DFT results

C10H9ClO3 (P-1) was studied in r2SCAN+rVV10, where its energy above the ground-state hull equals 209 meV atom⁻¹, its atomisation energy per atom equals 5.01 eV atom⁻¹ and its calculated density equals 1.60 g cm⁻³. Within r²SCAN, Pa₂CuLi₂S₆ (C2/m, #12) is found to have an energy above the ground-state hull of 82 meV atom⁻¹, an atomisation energy per atom of 4.92 eV atom⁻¹, a calculated density of 4.98 g cm⁻³ and a DFT+SOC formation energy of -1.514 eV atom⁻¹. ReMg₂SrN₄ (Pmn2₁, #31) was studied in r²SCAN, where its energy above the ground-state hull equals 59 meV atom⁻¹, its atomisation energy per atom equals 4.80 eV atom⁻¹, its calculated density equals 5.36 g cm⁻³ and its DFT+SOC formation energy equals -0.800 eV atom⁻¹. PaTbSr₂P₄ (P2/m, #10) was studied in r2SCAN+rVV10 (remark: 4f levels left out), where its energy above the ground-state hull equals 10 meV atom⁻¹ and its calculated density equals 5.57 g cm⁻³. NiK₂Br₂Cl₂ (Fmmm, #69) was studied in r2SCAN+U+rVV10, where its energy above the ground-state hull equals 131 meV atom⁻¹ and its calculated density equals 2.90 g cm⁻³. Within r2SCAN+U+rVV10, Mg2FeI6 (C2/m) is found to have an energy above the ground-state hull of 2 meV atom⁻¹, a calculated density of 4.75 g cm⁻³ and a DFT+SOC formation energy of -0.938 eV atom⁻¹. Within r²SCAN, CaRbCsH₄ (I4mm, #107) is found to have an energy above the ground-state hull of 6 meV atom⁻¹, an atomisation energy per atom of 2.27 eV atom⁻¹ and a calculated density of 2.79 g cm⁻³. Within r2SCAN+rVV10, C₁₉H₁₄F₂O₅ (P1̄, #2) is found to have an energy above the ground-state hull of 286 meV atom⁻¹, an atomisation energy per atom of 5.19 eV atom⁻¹ and a calculated density of 1.58 g cm⁻³. Within r2SCAN+rVV10, TiTlCsTe₃ (C2/c, #15) is found to have an energy above the ground-state hull of 51 meV atom⁻¹, an atomisation energy per atom of 3.41 eV atom⁻¹, a calculated density of 5.62 g cm⁻³ and a DFT+SOC formation energy of -0.796 eV atom⁻¹. Within r²SCAN, Hf₂CrTl₂S₆ (C2/m, #12) is found to have an energy above the ground-state hull of 12 meV atom⁻¹, an atomisation energy per atom of 4.76 eV atom⁻¹, a calculated density of 6.26 g cm⁻³ and a DFT+SOC formation energy of -1.267 eV atom⁻¹. Re₆Sr₂S₁₁ (R3̄c, #167) was studied in r²SCAN, where its energy above the ground-state hull equals 0.0 meV atom⁻¹, its atomisation energy per atom equals 5.30 eV atom⁻¹, its calculated density equals 7.17 g cm⁻³ and its DFT+SOC formation energy equals -0.991 eV atom⁻¹. Within r2SCAN+U, Ni₄CaO₈ (R3̄m, #166) is found to have an energy above the ground-state hull of 24 meV atom⁻¹ and a calculated density of 4.32 g cm⁻³. TiNb₃P₆O₂₄ (P1, #1) was studied in r2SCAN+U, where its energy above the ground-state hull equals 0.0 meV atom⁻¹ and its calculated density equals 3.07 g cm⁻³. VCu₂KSe₄ (Ama2, #40) was studied in r²SCAN, where its energy above the ground-state hull equals 0.0 meV atom⁻¹, its atomisation energy per atom equals 3.75 eV atom⁻¹ and its calculated density equals 4.46 g cm⁻³. Tl3NpPu2Te6 (C2/m) was studied in r2SCAN+rVV10, where its energy above the ground-state hull equals 0.0 meV atom⁻¹, its atomisation energy per atom equals 3.91 eV atom⁻¹, its calculated density equals 8.17 g cm⁻³ and its DFT+SOC formation energy equals -0.970 eV atom⁻¹. SrCeAs2 (P63/mmc) was studied in r2SCAN+rVV10, where its energy above the ground-state hull equals 22 meV atom⁻¹, its atomisation energy per atom equals 4.60 eV atom⁻¹ and its calculated density equals 5.53 g cm⁻³. CsH3F4 (R-3c) was studied in r²SCAN, where its energy above the ground-state hull equals 0.0 meV atom⁻¹, its atomisation energy per atom equals 3.48 eV atom⁻¹ and its calculated density equals 2.92 g cm⁻³. MgYKS₃ (P2₁/m, #11) was studied in r2SCAN+rVV10, where its energy above the ground-state hull equals 110 meV atom⁻¹, its atomisation energy per atom equals 4.64 eV atom⁻¹ and its calculated density equals 2.59 g cm⁻³. PrAlO3 (Pm-3m) was studied in r²SCAN (remark: 4f levels left out), where its energy above the ground-state hull equals 12 meV atom⁻¹ and its calculated density equals 6.72 g cm⁻³. LiRbSiAs₂ (C2/m, #12) was studied in r2SCAN+rVV10, where its energy above the ground-state hull equals 16 meV atom⁻¹, its atomisation energy per atom equals 3.22 eV atom⁻¹ and its calculated density equals 3.75 g cm⁻³. Within r2SCAN+rVV10, C14H18Ag2Br4N2 (P21/c) is found to have an energy above the ground-state hull of 157 meV atom⁻¹, an atomisation energy per atom of 4.44 eV atom⁻¹ and a calculated density of 2.57 g cm⁻³. MgTeO₄ (P2₁/c, #14) was studied in r²SCAN, where its energy above the ground-state hull equals 0.0 meV atom⁻¹, its atomisation energy per atom equals 4.33 eV atom⁻¹, its calculated density equals 5.36 g cm⁻³ and its DFT+SOC formation energy equals -1.763 eV atom⁻¹. Within r2SCAN+U+rVV10, PuCuCl₆ (C2/m, #12) is found to have an energy above the ground-state hull of 52 meV atom⁻¹, a calculated density of 4.21 g cm⁻³ and a DFT+SOC formation energy of -1.531 eV atom⁻¹. BiRb₄H (Cmcm, #63) was studied in r2SCAN+rVV10, where its energy above the ground-state hull equals 17 meV atom⁻¹, its atomisation energy per atom equals 1.76 eV atom⁻¹, its calculated density equals 3.88 g cm⁻³ and its DFT+SOC formation energy equals -0.389 eV atom⁻¹. Within r2SCAN+U, AlFeLa₂O₆ (R3̄, #148) is found to have an energy above the ground-state hull of 21 meV atom⁻¹ and a calculated density of 6.55 g cm⁻³. AlGaHgSe₂S₂ (C2, #5) was studied in r2SCAN+rVV10, where its energy above the ground-state hull equals 31 meV atom⁻¹, its atomisation energy per atom equals 3.49 eV atom⁻¹, its calculated density equals 5.16 g cm⁻³ and its DFT+SOC formation energy equals -0.767 eV atom⁻¹. Within r2SCAN+rVV10, HfRb₂Br₅F (I4mm, #107) is found to have an energy above the ground-state hull of 38 meV atom⁻¹, an atomisation energy per atom of 4.00 eV atom⁻¹, a calculated density of 4.46 g cm⁻³ and a DFT+SOC formation energy of -2.149 eV atom⁻¹. Within r2SCAN+rVV10, Ga₂KRbCl₈ (R3̄, #148) is found to have an energy above the ground-state hull of 6 meV atom⁻¹, an atomisation energy per atom of 3.32 eV atom⁻¹ and a calculated density of 2.62 g cm⁻³. Within r2SCAN+rVV10, SrMg5Sb4 (P-3m1) is found to have an energy above the ground-state hull of 8 meV atom⁻¹, an atomisation energy per atom of 2.92 eV atom⁻¹, a calculated density of 4.14 g cm⁻³ and a DFT+SOC formation energy of -0.704 eV atom⁻¹. Within r2SCAN+rVV10, C₁₂H₂₂N₁₀O₈ (P1̄, #2) is found to have an energy above the ground-state hull of 373 meV atom⁻¹, an atomisation energy per atom of 4.35 eV atom⁻¹ and a calculated density of 1.65 g cm⁻³. Ga₂KCsI₈ (R3̄, #148) was studied in r2SCAN+rVV10, where its energy above the ground-state hull equals 11 meV atom⁻¹, its atomisation energy per atom equals 2.62 eV atom⁻¹, its calculated density equals 4.19 g cm⁻³ and its DFT+SOC formation energy equals -0.987 eV atom⁻¹. Pu₂ThO₆ (P3̄m1, #164) was studied in r2SCAN+U, where its energy above the ground-state hull equals 10 meV atom⁻¹ and its calculated density equals 11 g cm⁻³.